{"formula": "sodium gallium hydride NaGaH4", "sg": "Cmcm", "xc": "DFT (PBEsol)", "unit-cell volume (24 atoms) [Å³]": 306.9}
{"formula": "barium iridium niobium oxide Ba2IrNbO6", "sg": "Fm-3m", "xc": "r2SCAN meta-GGA", "unit-cell volume [Å³]": 534.0, "number of atoms in the cell": 40}
{"formula": "lanthanum manganese germanide La2Mn3Ge5", "sg": "Ibam", "xc": "r2SCAN meta-GGA", "unit cell volume [Å³]": 785.2, "number of atoms in the cell": 40}
{"formula": "La4Sb3O4", "sg": "I4/mmm", "xc": "r2SCAN+rVV10", "unit cell volume [Å³]": 513.5, "number of formula units Z": 2}
{"formula": "PtPdMg2Sr2Si4", "sg": "C222", "xc": "DFT (PBEsol)", "unit cell volume [Å³]": 382.0, "number of formula units Z": 2}
{"formula": "Ca3GeN3", "sg": "R-3", "xc": "r2SCAN meta-GGA", "unit cell volume (hexagonal axes) [Å³]": 677.5, "number of atoms in the cell": 42, "volume per atom [Å³]": 16.13}
{"formula": "zinc nickel manganese oxide Zn2NiMn3O8", "sg": "C2/m", "xc": "r2SCAN+U", "conventional cell volume [Å³]": 292.9, "number of formula units Z": 2, "volume per atom [Å³]": 10.46}
{"formula": "alpha-GaCuO2", "xc": "r2SCAN+rVV10", "conventional cell volume (hexagonal axes, Z = 3) [Å³]": 129.5}
{"formula": "vanadium palladium arsenide VPd5As", "sg": "P4/mmm", "xc": "DFT (PBEsol)", "unit cell volume (7 atoms) [Å³]": 105.7}
{"formula": "VSe", "sg": "P63/mmc", "xc": "DFT (PBEsol)", "cell volume V (Z = 2) [Å³]": 67.01}
{"formula": "bismuth scandium indium nitride BiSc3In2N6", "sg": "P3m1", "xc": "HSE06 hybrid DFT", "volume of the unit cell [Å³]": 150.2, "number of atoms in the cell": 12, "volume per atom [Å³]": 12.52}
{"formula": "lanthanum lutetium aluminum oxide LaLuAl2O6", "sg": "Imm2", "xc": "SevenNet-0 (machine-learned potential)", "unit cell volume (Z = 2) [Å³]": 213.4}